* MnFeHfN3 [Cm]: r²SCAN computed E<sub>g</sub> 0.6 eV
* vanadium nickel antimonide (V<sub>3</sub>Ni<sub>5</sub>Sb<sub>5</sub>) [C2]: r2SCAN shifted to the HSE06 gap computed absorption edge offset above E<sub>g</sub> 0.40 eV, direct-transition absorption onset at α = 10 × 10⁴ cm⁻¹ 1.15 eV, absorption coefficient at 589 nm from direct transitions 61 per μm, ideal solar cell efficiency for a 0.5 μm thick absorber with direct absorption only 14.7 %
* zirconium dialuminide [P6/mmm]: HSE12s N(E) within ~0.4 eV of E<sub>F</sub> 0.358 states/eV per atom, Γ-point frequency of the computational cell's topmost phonon branch 433.1 cm-1
* AgMgCl4 [P21/c]: r2SCAN+rVV10 mean net atomic charge of Ag from Bader analysis 0.83 e, mean net atomic charge of Mg from Bader analysis 1.74 e, mean net atomic charge of Cl from Bader analysis -0.64 e